Computed values

formula & symmetry & case & method & result \\
\hline
Lu2 O6 Sr3 & I4/mmm & hole carriers & HSE06 with spin–orbit coupling & Seebeck coefficient at 300 K (doping 1e+18 per cm³) 593 μV/K \\
Cd3O2Cl2 & P21/c & holes & HSE06 with spin–orbit coupling & Seebeck coefficient at 300 K (doping 1e+18 per cm³) 626 μV/K; Seebeck coefficient at 300 K (doping 1e+19 per cm³) 428 μV/K; Seebeck coefficient at 300 K (doping 1e+20 per cm³) 238 μV/K; Seebeck coefficient at 300 K (doping 1e+21 per cm³) 89 μV/K \\
N6 Ta3 Y1 & P2_1/m & hole carriers & HSE06 with spin–orbit coupling & Seebeck coefficient at 300 K (doping 1e+18 per cm³) 452 μV/K; Seebeck coefficient at 300 K (doping 1e+19 per cm³) 264 μV/K; Seebeck coefficient at 300 K (doping 1e+20 per cm³) 127 μV/K; Seebeck coefficient at 300 K (doping 1e+21 per cm³) 48 μV/K \\
La3CuSiSe7 & P63 & electrons & HSE06 with spin–orbit coupling & Seebeck coefficient at 300 K (doping 1e+18 per cm³) -500 μV/K; Seebeck coefficient at 300 K (doping 1e+19 per cm³) -305 μV/K; Seebeck coefficient at 300 K (doping 1e+20 per cm³) -128 μV/K; Seebeck coefficient at 300 K (doping 1e+21 per cm³) -14 μV/K \\